Bi8S3 in No. 166 / r2SCAN+rVV10 / bulk modulus K: 37 GPa
Ti (10-10)/Hf2Te (001) stack / r2SCAN+rVV10 / work per unit area to separate the interface into two free surfaces: 2.52 J/m² / d_min (film–substrate): 2.73 Å / contact potential V_c: 0.558 eV
arsenic-selenium glass (20 at.% As and 80 at.% Se) / r2SCAN+rVV10 (remark: a learned potential made the glass) / harmonic vibrational heat capacity per unit mass at 100 K: 0.228 kJ/(kg K) / harmonic vibrational heat capacity per unit mass at 150 K: 0.268 kJ/(kg K) / harmonic vibrational heat capacity per unit mass at 200 K: 0.288 kJ/(kg K) / harmonic vibrational heat capacity per unit mass at 250 K: 0.298 kJ/(kg K) / harmonic vibrational heat capacity per unit mass at 300 K: 0.304 kJ/(kg K) / harmonic vibrational heat capacity per unit mass at 400 K: 0.310 kJ/(kg K)
Na4Ni5O22P6 in No. 14 / r2SCAN+U / magnetization: 0.055 T
Al2GeMgN4 in No. 121 / r²SCAN / average Mg Bader charge: 1.69 e / average Al Bader charge: 2.48 e / average Ge Bader charge: 2.03 e / average N Bader charge: -2.17 e
RhGe/Ga2AsSb (001) Schottky contact / r²SCAN / interfacial energy σ: 0.68 J/m²
ScIrSi in Pnma / HSE06+SOC / intrinsic σ/τ along c at 300 K: 39 ×10¹⁸ per Ω m s / intrinsic σ/τ along c at 600 K: 43 ×10¹⁸ per Ω m s / intrinsic σ/τ along c at 900 K: 48 ×10¹⁸ per Ω m s
As4K4Sr2Ti in No. 9 / r2SCAN+rVV10 / hull distance: 0.0 meV per atom / crystal binding energy relative to isolated atoms: 3.22 eV/atom / density: 3.24 g/cm³
PuSe6Tl3U2 in No. 12 / r2SCAN+rVV10 / hull distance: 3 meV per atom / crystal binding energy relative to isolated atoms: 4.52 eV/atom / density: 8.36 g/cm³ / spin-orbit-corrected formation energy per atom: -1.207 eV/atom
EuO4Ta in No. 15 / r²SCAN / slope of ln(magnetic moment) vs. ln(volume): 0.12 / incompressibility K: 147 GPa
Pd3W in No. 223 / PET-OMat-S (machine-learned potential) / formation enthalpy: 0.0 eV/atom
NScZr2 in No. 194 / PBEsol / shear modulus of elasticity: 63 GPa / Young's modulus E: 160 GPa